Simulation summary

We ran r2SCAN meta-GGA on IrB in P6_3/mmc and found that its unit cell volume is 41.68 Å³ and its number of atoms in the cell is 4.